According to r2SCAN shifted to the HSE06 gap, Ba₃O₅Si in P4̄3m has an onset of direct absorption at 10 per μm of 6.19 eV, a direct absorption at 589 nm of 0.00 per μm and an efficiency of an ideal solar cell 0.5 μm thick by direct absorption of 0.0 %.